First-principles data

[GGA-PBEsol] RaBa23Bi15O60(NO4) (R3m): total magnetic moment = 0.00 μB per formula unit
[r²SCAN] Bi2CuO4 (P4/ncc): total magnetic moment = 0.00 μB per formula unit
[r²SCAN] SrLa (I-4m2): total magnetic moment = 0.00 μB per formula unit
[r2SCAN+rVV10] Ga3AsTe2Se (Pmm2): total magnetic moment = 0.00 μB per formula unit
[r2SCAN+rVV10] Sr2(SO4)2·H2O (P3_121): total magnetic moment = 0.00 μB per formula unit
[r²SCAN] HoAl3 (R-3m) (remark: 4f moments left out): total magnetic moment = 0.00 μB per formula unit
[r²SCAN] U3Pt4Ge4 (Immm): total magnetic moment = 0.00 μB per formula unit
[r2SCAN+rVV10] NiTeSe5 (P2_1/m): total magnetic moment = 0.00 μB per formula unit
[r2SCAN+U] Li2Cr3VO8 (R-3m): total magnetic moment = 0.00 μB per formula unit
[r2SCAN+U] RhTiF6 (P-1): total magnetic moment = 0.00 μB per formula unit
[PBE+U] CsK2Ni2F7 (I4/mmm): total magnetic moment = 0.00 μB per formula unit
[r²SCAN] Ca3Pd4P4 (Immm): total magnetic moment = 0.00 μB per formula unit
[r2SCAN+rVV10] MgBe7Te8 (P2_13): total magnetic moment = 0.00 μB per formula unit
[r2SCAN+D4] alpha-VIr (Cmmm): total magnetic moment = 0.00 μB per formula unit
[r²SCAN] LiZr3Fe8 (P-4m2): total magnetic moment = 14.46 μB per formula unit
[r²SCAN] Cs2KSbF6 (R3m): total magnetic moment = 0.00 μB per formula unit